Computed values

monoclinic Co₄PtNi₈ in No. 12 by DFT (r2SCAN) -> conventional cell volume (26 atoms) 286.5 Å³
rhombohedral W₃N₂ in No. 166 by vdW-DF-cx -> conventional cell volume (hexagonal axes, 15 atoms) 168.2 Å³